Computed values

Within LDA, α-CsCl (space group Pm-3m) is found to have a highest zone-center phonon frequency with LO-TO splitting of 169 cm⁻¹ and a LO phonon frequency at Γ of 169 cm⁻¹. When it is measured, the zone-centre LO phonon is 160 cm⁻¹ (CsCl type).